Calculations on tetragonal BaVO3 in I4/mcm, #140 with r2SCAN+U yield a conventional cell volume (Z = 4) of 249.0 Å³ and a volume per atom of 12.45 Å³.

With MS0, we obtain for tetragonal TaNbW2 in P4mm, #99 a conventional cell volume of 66.02 Å³ and a number of formula units Z of 1.

With r²SCAN, we obtain for rhombohedral Cs2NaCrF6 in R-3m, #166 a conventional cell volume (hexagonal axes, 60 atoms) of 1016 Å³.

With MACE-MPA-0 (machine-learned potential), we obtain for monoclinic BaO6Br2 in C2/c, #15 a conventional cell volume (Z = 4) of 705.4 Å³.

With PET-OMAD-S+D3(BJ) (machine-learned potential), we obtain for monoclinic In3GaSb4Se4 in Cm, #8 a conventional cell volume (24 atoms) of 705.0 Å³.

Calculations on D03 Mn3Si with r²SCAN (remark: doubtful) yield a conventional cell volume of 172.8 Å³ and a number of atoms in the cell of 16.

Calculations on orthorhombic GaIn7N8 in Pmm2, #25 with TPSS yield a conventional cell volume of 246.8 Å³ and a number of formula units Z of 1.

With PBEsol, we obtain for monoclinic LuPO4 in P21/c, #14 a conventional cell volume of 261.8 Å³ and a number of atoms in the cell of 24.

Calculations on Sr6MoW3O18 in R3 with r²SCAN yield a conventional cell volume (hexagonal axes) of 1139 Å³ and a number of formula units Z of 3.

Calculations on rhombohedral BiCoO3 in R3c, #161 with r²SCAN yield a conventional cell volume (hexagonal axes) of 334.8 Å³, a number of formula units Z of 6 and a volume per atom of 11.16 Å³.

Calculations on monoclinic Sn2GeTe2Se2 in C2/m, #12 with HSE06 yield a conventional cell volume of 391.9 Å³, a number of atoms in the cell of 14 and a volume per atom of 27.99 Å³.

Calculations on hexagonal diamond Sn in P63/mmc, #194 with GFN1-xTB (tight binding) yield a conventional cell volume (4 atoms) of 138.1 Å³ and a volume per atom of 34.52 Å³.